First-principles data

[r2SCAN] LiNbO2 (lithium niobite) in P63/mmc: enthalpy of formation = -2.61 eV per atom
[HSE06] CuMg4V2O10 in P1: enthalpy of formation = -2.40 eV per atom
[WC] Cs2KAu3C6 in C2/m (remark: doubtful: it includes the strain energy of another functional's geometry): enthalpy of formation = 0.35 eV per atom
[SOGGA] CrMnSe4 in C2/m (remark: doubtful: it includes the strain energy of another functional's geometry): enthalpy of formation = -0.43 eV per atom